Calculated properties

[r²SCAN] Ti2InC MAX phase: r2SCAN electron-phonon resistivity at room temperature in the lowest-resistivity direction = 8.65 micro-ohm cm, ρ_max/ρ_min over crystal directions in r2SCAN = 4.91, phonon-limited resistivity at 77 K from the Ziman formula (r2SCAN) = 1.03 micro-ohm cm, r2SCAN phonon-limited TCR at room temperature = 0.431 % per K, Drude momentum relaxation time at room temperature calculated with r²SCAN = 31.7 fs, intraband plasma energy at the r2SCAN level = 3.62 eV
[r²SCAN] MgAg2Zn (space group No. 225): r2SCAN electron-phonon resistivity at room temperature in the lowest-resistivity direction = 4.78 micro-ohm cm, ρ_max/ρ_min over crystal directions in r2SCAN = 1.00, phonon-limited resistivity at 77 K from the Ziman formula (r2SCAN) = 0.97 micro-ohm cm, r2SCAN phonon-limited TCR at room temperature = 0.348 % per K, Drude momentum relaxation time at room temperature calculated with r²SCAN = 12.8 fs, intraband plasma energy at the r2SCAN level = 8.94 eV